When SnAuCu₁₄ (Amm2, No. 38) is calculated with r2SCAN, the ΔE_hull is 66 meV atom⁻¹, the E_coh per atom is 3.78 eV per atom, the electronic DOS g(E_F) is 0.33 per eV per atom, the γ_bare is 12.5 mJ/(mol K²), the density is 9.94 g/cm³ and the formation energy with SOC is 0.046 eV per atom.

When AlTa (P-6m2, No. 187) is calculated with LDA, the standard entropy at 298.15 K is 60.90 J/(mol K).